Task: estimate the HSE12 result for PdRh3Ni4As2P2 (Amm2) (remark: doubtful: it includes the strain energy of another functional's geometry).
Answer: total-energy difference E − E(ordered I4mm) -2.918 meV atom⁻¹